Computed values

GaWMoO6 in Pc by r²SCAN+U => density of states effective mass for electrons 4.4 m_0, N_c at room temperature 2.3e+20 cm⁻³, ΔE to next CB (same spin) 0.85 eV, hole mass 8.3 m_0, effective hole mass for density of states calculations 8.9 m_0, valence band effective density of states N_v at room temperature 6.6e+20 cm⁻³